| crystal | space group | theory | remark | result |
|---|---|---|---|---|
| Ru(CO)<sub>2</sub>(CN)<sub>2</sub> | R-3m, #166 | DFT-r2SCAN | - | magnetic moment 0.00 μB per formula unit |
| double perovskite Ba2CoMoO6 | - | MS2 | other calculations of this phase find no net moment | magnetic moment 3.00 μB per formula unit |
| NaLi<sub>2</sub>VO<sub>4</sub> | Pmn2<sub>1</sub>, #31 | DFT-r2SCAN | - | magnetic moment 0.00 μB/formula unit |
| MgNiSb | Pnma, #62 | DFT-PBEsol | - | net magnetic moment 0.00 μB/formula unit |
| NbTeS<sub>4</sub> | P-1, #2 | vdW-DF3-opt2 | - | net moment 0.00 μB per formula unit |
| NiAgB<sub>2</sub>Br<sub>8</sub> | P-3m1, #164 | DFT-PBEsol | another spin order may be lower | net magnetic moment 1.00 μB per formula unit |
| FeCoNi4 | Pmmm | DFT-PBEsol | - | total spin moment 6.59 μB per formula unit |
| Co3PtN | P63/mmc | DFT-r2SCAN | - | magnetic moment 0.00 μB/formula unit |
| AgTi8O12(SO4)7 | P1 | DFT-r2SCAN | - | total spin moment 0.00 μB/formula unit |
| MnAg2 | P4/nmm | DFT-r2SCAN | - | total magnetic moment per formula unit 0.00 μB |
| Na<sub>2</sub>Rh | Fm-3m, #225 | DFT-r2SCAN | another spin order may be lower | magnetic moment 1.02 μB/formula unit |
| C<sub>16</sub>H<sub>12</sub>FeN<sub>6</sub>S<sub>4</sub> | P2<sub>1</sub>/c, #14 | r2SCAN+rVV10 | - | total magnetic moment 4.00 μB per formula unit |
| CsFe2As2 | I4/mmm | DFT-r2SCAN | other calculations of this phase find no net moment | net magnetic moment 2.53 μB per formula unit |
| vanadium trifluoride | R-3c, #167 | r2SCAN+U+rVV10 | the magnetic order is undecided | magnetic moment 2.0 μB/formula unit |
| cobaltous perchlorate | R-3, #148 | r2SCAN+rVV10 | - | net moment 3.00 μB/formula unit |
| Fe<sub>5</sub>Pt<sub>2</sub> | C2/m, #12 | TM | - | total spin moment 14.30 μB per formula unit |